Calculated properties

At the r2SCAN level, copper(II) chloride (space group Pnnm, no. 58) (bands: r2scan) shows an energy width W of the d bands nearest the Fermi level of 0.61 eV, a largest hopping integral in the frontier d bands of 0.096 eV and an on-site energy spread within the frontier d manifold of 0.00 eV.